SrAl2Sb2 (space group R-3m) (at 300 K) was studied in r2SCAN+rVV10, where its phonon frequency below which 50% of the heat is carried for a grain size of 100 nm equals 75 cm^-1 and its phonon frequency below which 90% of the heat is carried for a grain size of 100 nm equals 112 cm^-1.
tetragonal Ba2Ca2P2O (space group #139) (at T = 600 K) was studied in r2SCAN+rVV10, where its phonon frequency below which 50% of the heat is carried for a grain size of 100 nm equals 60 cm^-1 and its phonon frequency below which 90% of the heat is carried for a grain size of 100 nm equals 276 cm^-1.
Within r2SCAN+U, monoclinic Nd2CoPtO6 (space group #14) (at T = 300 K) is found to have a phonon frequency below which 50% of the heat is carried for a grain size of 100 nm of 65 cm^-1 and a phonon frequency below which 90% of the heat is carried for a grain size of 100 nm of 175 cm^-1.
Within r2SCAN meta-GGA, monoclinic RbGdW2O8 (space group #15) (at T = 600 K) is found to have a phonon frequency below which 50% of the heat is carried for a grain size of 100 nm of 60 cm^-1 and a phonon frequency below which 90% of the heat is carried for a grain size of 100 nm of 604 cm^-1.
Within r2SCAN meta-GGA, orthorhombic Mg2VN3 (space group #36) (at T = 300 K) is found to have a phonon frequency below which 50% of the heat is carried for a grain size of 100 nm of 160 cm^-1 and a phonon frequency below which 90% of the heat is carried for a grain size of 100 nm of 302 cm^-1.
perovskite SmScO3 (at T = 600 K) was studied in r2SCAN meta-GGA, where its phonon frequency below which 50% of the heat is carried for a grain size of 100 nm equals 67 cm^-1 and its phonon frequency below which 90% of the heat is carried for a grain size of 100 nm equals 334 cm^-1.
orthorhombic ScSbTe3 (space group #62) (at T = 600 K) was studied in r2SCAN+rVV10, where its phonon frequency below which 50% of the heat is carried for a grain size of 100 nm equals 38 cm^-1 and its phonon frequency below which 90% of the heat is carried for a grain size of 100 nm equals 89 cm^-1.
orthorhombic Ca(ClO2)2 (space group #68) (at T = 600 K) was studied in r2SCAN+rVV10, where its phonon frequency below which 50% of the heat is carried for a grain size of 100 nm equals 74 cm^-1 and its phonon frequency below which 90% of the heat is carried for a grain size of 100 nm equals 203 cm^-1.
tetragonal PbTeO3 (at T = 300 K) was studied in r2SCAN meta-GGA, where its phonon frequency below which 50% of the heat is carried for a grain size of 100 nm equals 30 cm^-1 and its phonon frequency below which 90% of the heat is carried for a grain size of 100 nm equals 297 cm^-1.
Within r2SCAN+rVV10, trigonal Mg2Al2Te2Se3 (space group #164) (at T = 300 K) is found to have a phonon frequency below which 50% of the heat is carried for a grain size of 100 nm of 65 cm^-1 and a phonon frequency below which 90% of the heat is carried for a grain size of 100 nm of 107 cm^-1.
orthorhombic La2CuInS5 (space group #36) (at T = 300 K) was studied in r2SCAN meta-GGA, where its phonon frequency below which 50% of the heat is carried for a grain size of 100 nm equals 50 cm^-1 and its phonon frequency below which 90% of the heat is carried for a grain size of 100 nm equals 135 cm^-1.
Within r2SCAN meta-GGA, tetragonal Sr2Mn3Sb2O2 (space group #139) (at T = 600 K) is found to have a phonon frequency below which 50% of the heat is carried for a grain size of 100 nm of 64 cm^-1 and a phonon frequency below which 90% of the heat is carried for a grain size of 100 nm of 202 cm^-1.